Calculated properties

formula; space group; method; result
K2Rh2SeS3; No. 8; r2SCAN; conventional cell volume (16 atoms) 334.8 Å³
magnesium oxide (MgO); No. 225; PBE; "unit cell volume 76.96 Å³; number of atoms in the cell 8"
Ti-Ni-Rh compound Ti2NiRh5; No. 55; r2SCAN; volume of the unit cell (16 atoms) 216.8 Å³
Ti2CoPd; P4/mmm; PBEsol; volume of the unit cell (Z = 1) 55.14 Å³
Cd5ZnSe3Te3; P3m1; Stillinger-Weber (force field); "conventional cell volume 357.9 Å³; number of formula units Z 1"
rubidium lithium chromium bromide (Rb2LiCrBr6); No. 164; PET-OMat-S+D3(BJ) (machine-learned potential); "cell volume 291.7 Å³; number of atoms in the cell 10"
fluorite-type SrCl2; Fm-3m; MACE-MPA-0 (a learned potential that was trained on PBE), at its own relaxed structure and not DFT's; "unit cell volume (Z = 4) 347.3 Å³; volume per atom 28.94 Å³"
defect chalcopyrite CdAl2Te4; -; PBEsol; "unit-cell volume 444.4 Å³; number of atoms in the cell 14"
barium yttrium phosphide (Ba3Y2P4); No. 63; r2SCAN; "unit cell volume 1142 Å³; number of formula units Z 4"
Rb3VO3Se; R3c; r²SCAN+rVV10; "unit cell volume (hexagonal axes) 1178 Å³; number of formula units Z 6"
Pt-Pd compound Pt3Pd2; No. 139; PET-OMat-S (machine-learned potential); "volume of the conventional unit cell 154.3 Å³; number of formula units Z 2"
VO2F; No. 5; r²SCAN+rVV10; "unit cell volume 191.7 Å³; number of formula units Z 4"
Bi2InSbTe6; No. 8; PBE+D3(BJ); "unit cell volume 644.0 Å³; number of formula units Z 2; volume per atom 32.20 Å³"
HgSiTe3; No. 12; vdW-DF3-opt2; "unit cell volume 652.0 Å³; number of atoms in the cell 20"
tantalum nitride (TaN); No. 186; PET-MAD-S 1.6 (machine-learned potential); "unit cell volume (4 atoms) 51.42 Å³; volume per atom 12.86 Å³"
Pb3Hg2S2Te3; Cm; PET-OMAD-S (machine-learned potential); "unit cell volume 560.8 Å³; number of formula units Z 2; volume per atom 28.04 Å³"
K2NaSbO4; I-4; r2SCAN; "unit cell volume 289.9 Å³; number of formula units Z 2"
In2GaBSb4; No. 25; r2SCAN; unit-cell volume (8 atoms) 230.9 Å³
potassium strontium niobium oxide (KSrNb2O6); No. 123; r2SCAN; "unit-cell volume 129.5 Å³; number of atoms in the cell 10"
Li-Nb-Rh-In compound LiNbRhIn; No. 216; r2SCAN; unit cell volume (16 atoms) 251.5 Å³
Fe-Co compound FeCo; No. 221; PBE; "unit cell volume 23.13 Å³; number of atoms in the cell 2"
magnesium molybdenum nitride (MgMoN2); No. 194; r2SCAN; "volume of the unit cell 77.04 Å³; number of atoms in the cell 8"
Sr-Pd-In compound SrPdIn; No. 62; r²SCAN+rVV10; "cell volume (Z = 4) 293.6 Å³; volume per atom 24.47 Å³"
magnesium titanium sulfide (MgTi4S8); No. 216; r2SCAN; "unit-cell volume 1039 Å³; number of formula units Z 4; volume per atom 19.99 Å³"
RbLiZnTeS; No. 20; HSE06; "unit cell volume 533.6 Å³; number of atoms in the cell 20"
zinc-blende CdO; -; PBE; "volume of the unit cell 136.4 Å³; number of formula units Z 4; volume per atom 17.05 Å³"
Pt2SiP; No. 31; r2SCAN; "unit-cell volume 130.8 Å³; number of atoms in the cell 8"
Hf-Ta-Cr compound HfTa3Cr8; No. 115; r2SCAN; unit cell volume (Z = 1) 166.5 Å³
TlSc8Se3S9; No. 6; r2SCAN; cell volume V (21 atoms) 481.9 Å³
Ce-Ni-Ru-Al compound Ce2Ni3RuAl2; No. 156; r2SCAN; "unit cell volume 136.0 Å³; number of formula units Z 1"
ZnCd5S5Se; No. 3; PET-OMAD-S (machine-learned potential); "unit cell volume 290.9 Å³; number of formula units Z 1"
MnTe; P63/mmc; MACE-MPA-0 (machine-learned potential); cell volume V (4 atoms) 95.69 Å³